Calculated properties

formula; space group; method; E_VBM − E_VBM(opposite spin) [eV]; E_CBM(opposite spin) − E_CBM [eV]
Sr₂Cu₃O₄Br₂; No. 139; r2SCAN+U; 0.61; 0.03